DFT results

Within DFT (r2SCAN), ordered ZnSnAs₀.₅P₁.₅ [C2, monoclinic] (at 600 kelvin) is found to have a phonon thermal conductivity (κ_ph) of 11 W/(m K), a κ_lat without phonon-isotope scattering of 12 W/(m K), a polycrystalline lattice thermal conductivity (100 nm grain size) of 4.7 W/(m K), a lattice thermal diffusivity of 6.5 mm²/s, a volumetric heat capacity at constant volume of 1.74 MJ/(m³ K) and a specific-heat-weighted anharmonic phonon linewidth in percent of frequency of 1.6.
MgSrBaSbAs [Cmc2₁, orthorhombic] (at 600 kelvin) was studied in r²SCAN+rVV10, where its κ_L,a equals 1.4 W/(m K), its lattice thermal conductivity along the b axis equals 0.73 W/(m K) and its lattice thermal conductivity along [001] equals 1.1 W/(m K).